Calculated properties

We ran PBE on cubic LaH2 and found that its lowest optical phonon at the zone centre (negative if imaginary) is 791.3 cm⁻¹.
We ran PBE on KAsS2 (space group R-3m, No. 166) and found that its lowest optical phonon at the zone centre (negative if imaginary) is 26.47 cm⁻¹.
When GaInN2 (space group R-3m) is calculated with PBEsol, the lowest optical phonon at the zone centre (negative if imaginary) is 126.4 cm⁻¹, the mean lattice thermal conductivity at 300 K is 4.936 W/(m K), the lattice thermal conductivity across the c axis at 300 K is 4.727 W/(m K), the lattice thermal conductivity along the c axis at 300 K is 5.352 W/(m K) and the mean lattice thermal conductivity at 300 K with a single isotope of each element is 4.944 W/(m K).
We ran PBEsol on ScAuO2 (space group P63/mmc, No. 194) and found that its lowest optical phonon at the zone centre (negative if imaginary) is 46.11 cm⁻¹, its mean lattice thermal conductivity at 300 K is 11.01 W/(m K), its lattice thermal conductivity across the c axis at 300 K is 9.714 W/(m K), its lattice thermal conductivity along the c axis at 300 K is 13.60 W/(m K) and its mean lattice thermal conductivity at 300 K with a single isotope of each element is 11.02 W/(m K).